Calculated properties

Within r2SCAN meta-GGA, As1 S3 Sc6 in P21/m, no. 11 is found to have an energy above the hull (EAH) of 35 meV atom⁻¹, a crystal binding energy relative to isolated atoms of 5.16 eV atom⁻¹, a DOS(EF) of 0.57 per eV per atom, a bare electronic specific heat coefficient γ of 13.5 mJ/(mol K²) and a crystallographic density Dx of 3.72 g/cm3.
Within r²SCAN+rVV10, Cl8 K1 Np1 Tl2 in P2/m, no. 10 is found to have an energy above the hull (EAH) of 112 meV atom⁻¹, a crystal binding energy relative to isolated atoms of 3.45 eV atom⁻¹, a DOS(EF) of 0.09 per eV per atom, a bare electronic specific heat coefficient γ of 2.5 mJ/(mol K²), a crystallographic density Dx of 4.12 g/cm3 and a SOC-corrected formation energy of -1.668 eV atom⁻¹.
Within r2SCAN meta-GGA, Br2 H12 Sr7 in P-6, no. 174 is found to have a heat capacity at 50 K and constant volume of 105 J/(mol K), a heat capacity at 100 K and constant volume of 183 J/(mol K), a heat capacity at 200 K and constant volume of 248 J/(mol K), a heat capacity at 298 K and constant volume of 319 J/(mol K), a heat capacity at 600 K and constant volume of 443 J/(mol K) and a heat capacity at 1000 K and constant volume of 491 J/(mol K).
Ca1 Cu1 Zn1 in Imm2, no. 44 was studied in r2SCAN meta-GGA, where its energy above the hull (EAH) equals 18 meV atom⁻¹, its crystal binding energy relative to isolated atoms equals 2.69 eV atom⁻¹, its DOS(EF) equals 0.51 per eV per atom, its bare electronic specific heat coefficient γ equals 3.57 mJ/(mol K²) and its crystallographic density Dx equals 4.82 g/cm3.
Within r2SCAN meta-GGA, As1 N1 Ni1 Np1 in P4/nmm, no. 129 is found to have an energy above the hull (EAH) of 0.0 meV atom⁻¹, a crystal binding energy relative to isolated atoms of 5.24 eV atom⁻¹, a DOS(EF) of 0.68 per eV per atom, a bare electronic specific heat coefficient γ of 6.44 mJ/(mol K²), a crystallographic density Dx of 10.3 g/cm3 and a SOC-corrected formation energy of -1.082 eV atom⁻¹.
Ta3TiCr2Pt2 in I4mm was studied in PBEsol+DMFT, where its linear specific heat coefficient γ equals 15.088 mJ/(mol K²).
ErRu2Si2 in I4/mmm was studied in r2SCAN meta-GGA, where its energy above the hull (EAH) equals 0.0 meV atom⁻¹, its DOS(EF) equals 0.42 per eV per atom, its bare electronic specific heat coefficient γ equals 4.95 mJ/(mol K²) and its crystallographic density Dx equals 8.68 g/cm3.
Within r²SCAN+U, Co2 Cu1 Fe3 O24 P6 in P1, no. 1 is found to have an energy above the hull (EAH) of 95 meV atom⁻¹, a DOS(EF) of 0.12 per eV per atom, a bare electronic specific heat coefficient γ of 10.1 mJ/(mol K²) and a crystallographic density Dx of 3.61 g/cm3.
La1 Ni4 Sc1 in F-43m, no. 216 was studied in r2SCAN meta-GGA, where its energy above the hull (EAH) equals 62 meV atom⁻¹, its crystal binding energy relative to isolated atoms equals 4.75 eV atom⁻¹, its DOS(EF) equals 0.38 per eV per atom, its bare electronic specific heat coefficient γ equals 5.40 mJ/(mol K²) and its crystallographic density Dx equals 7.80 g/cm3.
Al2 La1 Mg1 Pt4 in R-3m, no. 166 was studied in r2SCAN meta-GGA, where its energy above the hull (EAH) equals 34 meV atom⁻¹, its crystal binding energy relative to isolated atoms equals 5.54 eV atom⁻¹, its DOS(EF) equals 0.38 per eV per atom, its bare electronic specific heat coefficient γ equals 7.12 mJ/(mol K²), its crystallographic density Dx equals 11.59 g/cm3 and its SOC-corrected formation energy equals -1.061 eV atom⁻¹.
Within DFT (PBEsol), B2 Ga1 N1 Sb2 in P3m1, no. 156 is found to have a third-law entropy at 298.15 K of 130.20 J/(mol K).
Within r2SCAN meta-GGA, Pr2Zn17 in R-3m is found to have an energy above the hull (EAH) of 0.0 meV atom⁻¹, a DOS(EF) of 0.20 per eV per atom, a bare electronic specific heat coefficient γ of 9.1 mJ/(mol K²) and a crystallographic density Dx of 7.61 g/cm3.
Li1 Mo1 S2 in P-1, no. 2 was studied in harmonic phonons in HSE06 (as a correction to r²SCAN's), where its vibrational entropy at 298 K (HSE06) equals 83.6 J/(mol K), its isochoric phonon heat capacity at 298 K (harmonic, HSE06 hybrid functional) equals 84.8 J/(mol K), its ω_upper/ω_lower of the lowest phonon gap (HSE06, 1 if none) equals 1, its HSE06 highest zone-center phonon frequency without the non-analytical correction equals 440 cm⁻¹, its frequency of the most unstable phonon mode in HSE06 (negative, or 0 if all modes are stable) equals 0 cm⁻¹ and its lowest ω_opt(Γ) from HSE06 (< 0 if imaginary) equals 169 cm⁻¹.
Ba1 F4 Sr1 in I41/amd, no. 141 was studied in r2SCAN meta-GGA, where its heat capacity at 50 K and constant volume equals 30.6 J/(mol K), its heat capacity at 100 K and constant volume equals 81.6 J/(mol K), its heat capacity at 200 K and constant volume equals 124.8 J/(mol K), its heat capacity at 298 K and constant volume equals 137.4 J/(mol K), its heat capacity at 600 K and constant volume equals 146.4 J/(mol K) and its heat capacity at 1000 K and constant volume equals 148.8 J/(mol K).
L21 TaCo2Ga (-3.6% biaxial strain in (001), no Poisson relaxation) was studied in PBEsol+DMFT, where its linear specific heat coefficient γ equals 20.644 mJ/(mol K²).
Within r²SCAN, harmonic, Be1 Hg3 S4 in I-42m, no. 121 is found to have an upper-to-lower edge frequency ratio of the lowest phonon band gap (r2SCAN, 1 if no gap) of 1.73, a r2SCAN zero-point vibrational energy of 37.6 meV atom⁻¹ and a r2SCAN phonon entropy Sph(298 K) of 295.2 J/(mol K).